We ran GGA-PBEsol on Bi$_3$SrO$_6$ [R-3] and found that its magnetic moment is 0.00 μB/formula unit.